Calculations on hexagonal copper(I) ferrite (T/K = 600) with r2SCAN+U yield a median group speed of heat-carrying modes in the direction of poorest heat conduction of 2.5 km s⁻¹ and a τ$_{median}$ of heat carriers along the axis of smallest κ of 11 ps.